Calculated properties

We ran DFT (r2SCAN) on H_i in Pt3PbSn5 [P4/nmm, no. 129] and found that its lattice volume expansion due to a single hydrogen interstitial is 15.3 Å^3 and its ΔM_tot of the cell on adding one H atom is 0.00 Bohr magnetons.